DFT results

rhombohedral dysprosium orthoaluminate [R-3c] by DFT (PBE) (remark: other calculations of this phase find no net moment) -> magnetic moment per formula unit 5.0 μB
Tc3H [R-3c] by r2SCAN meta-GGA -> magnetic moment per formula unit 0.00 μB
cubic Mn2CoSi [F-43m] by PBEsol+SOC (remark: doubtful) -> magnetic moment per formula unit 3.00 μB
CrCoNiPt [Pmmm] by r2SCAN meta-GGA (remark: another spin order may be lower) -> magnetic moment per formula unit 4.33 μB
monoclinic PtTe5 [P2/m] by r2SCAN+rVV10 -> magnetic moment per formula unit 0.00 μB
triclinic Sc2Zr3S7 [P-1] by r2SCAN meta-GGA -> magnetic moment per formula unit 0.00 μB
orthorhombic AlSi2C2N [Cmc2_1] by r2SCAN meta-GGA -> magnetic moment per formula unit 0.00 μB
trigonal potassium bismuthate [P-3c1] by HSE06 hybrid DFT -> magnetic moment per formula unit 0.00 μB
TmNbO4 [C2/c] by HSE06 hybrid DFT (remark: 4f moments left out) -> magnetic moment per formula unit 0.00 μB
orthorhombic PrTc4Si2 [Cmmm] by r2SCAN meta-GGA (remark: 4f moments left out) -> magnetic moment per formula unit 0.00 μB
tetragonal KNa2PO4 [I-42m] by r2SCAN meta-GGA -> magnetic moment per formula unit 0.00 μB
orthorhombic KMn4AsSe3 [Amm2] by r2SCAN+rVV10 -> magnetic moment per formula unit 0.00 μB
cubic In2Ti2O7 [Fd-3m] by HSE06 hybrid DFT -> magnetic moment per formula unit 0.00 μB
orthorhombic Mn2CuAu3 [Cmmm] by mTASK -> magnetic moment per formula unit 0.00 μB
orthorhombic Ra2Ba3Ge3 [Fmmm] by r2SCAN meta-GGA -> magnetic moment per formula unit 0.00 μB
orthorhombic K2SiAs2 [Ibam] by r2SCAN meta-GGA -> magnetic moment per formula unit 0.00 μB